Computed values

formula & space group & method & net moment per formula unit [μB] \\
\hline
RbCrICl$_2$ & P4$_2$/mcm, No. 132 & r2SCAN+U & 0.00 \\
Li$_5$Fe$_3$Si$_2$O$_{10}$ & P1, No. 1 & r2SCAN+U & 5.0 \\
PuSbI6 & C2 & r2SCAN+rVV10 & 5.00 \\
YCrB$_4$ & Pbam, No. 55 & r2SCAN+rVV10 & 0.00 \\
Ba$_6$Pb$_2$Bi & I4mm, No. 107 & GGA-PBEsol & 0.00 \\
BaAg & Pnma, No. 62 & r²SCAN & 0.00 \\
BiAs$_3$O$_6$ & P4$_3$32, No. 212 & HSE06 & 0.00 \\
KTcCuH$_9$ & Amm2, No. 38 & GGA-PBE & 0.00 \\
C$_9$H$_{12}$Cu$_2$N$_8$O$_3$ & P$\bar{1}$, No. 2 & r2SCAN+rVV10 & 0.00 \\
rock-salt EuSe & Fm-3m & r2SCAN+rVV10 & 7.0 \\
MnNiAl$_2$ & P4/mmm, No. 123 & r²SCAN & 2.87 \\
Cs$_2$PtTe$_2$ & Immm, No. 71 & rev-vdW-DF2 & 0.00 \\